Simulation summary

orthorhombic Lu5Ge3 (space group Pnma, orthorhombic), elements: metals | r²SCAN | minimum swap energy ΔE_swap over pairs of unlike atoms 3.69 eV